{"formula": "Co3InN", "sg": "Pm-3m", "xc": "r2SCAN meta-GGA", "energy above hull (E_hull) [meV atom⁻¹]": 41, "cohesive energy [eV/atom]": 4.27, "N(EF) [per eV per atom]": 0.31, "bare electronic specific heat coefficient γ [mJ/(mol K²)]": 3.70, "density ρ [g/cm3]": 9.10}
{"formula": "Ba24HgHf5O36", "sg": "P-1", "xc": "r2SCAN, harmonic", "edge wavenumber ratio ν_high/ν_low for the first gap in the r2SCAN lattice vibration spectrum (1 in the absence of a gap)": 1.02, "r2SCAN-calculated energy of zero-point motion [meV atom⁻¹]": 41.9, "vibrational contribution to the entropy at 298 K using the r²SCAN functional [J/(mol K)]": 1993}
{"formula": "MoO2", "sg": "Pa-3", "xc": "PBEsol+DMFT", "linear specific heat coefficient γ [mJ/(mol K²)]": 48.00}
{"formula": "Na5Cu3(PO4)4", "sg": "P-1", "xc": "r2SCAN meta-GGA", "energy above hull (E_hull) [meV atom⁻¹]": 22, "cohesive energy [eV/atom]": 4.74, "N(EF) [per eV per atom]": 0.07, "bare electronic specific heat coefficient γ [mJ/(mol K²)]": 4.8, "density ρ [g/cm3]": 3.45}
{"formula": "TcTeS", "sg": "F-43m", "xc": "r2SCAN meta-GGA", "energy above hull (E_hull) [meV atom⁻¹]": 0.0, "cohesive energy [eV/atom]": 4.42, "N(EF) [per eV per atom]": 0.03, "bare electronic specific heat coefficient γ [mJ/(mol K²)]": 0.18, "density ρ [g/cm3]": 6.58, "heat of formation with spin-orbit effects included [eV/atom]": -0.587}
{"formula": "VFeCoGa", "sg": "P4/nmm", "xc": "PBEsol+DMFT", "linear specific heat coefficient γ [mJ/(mol K²)]": 19.464}
{"formula": "In6Se7", "sg": "P2_1/m", "xc": "r2SCAN+rVV10", "energy above hull (E_hull) [meV atom⁻¹]": 16, "cohesive energy [eV/atom]": 3.32, "N(EF) [per eV per atom]": 0.004, "bare electronic specific heat coefficient γ [mJ/(mol K²)]": 0.1, "density ρ [g/cm3]": 6.16}
{"formula": "CaMgTi4O8", "sg": "Amm2", "xc": "PBEsol+DMFT", "linear specific heat coefficient γ [mJ/(mol K²)]": 25.51}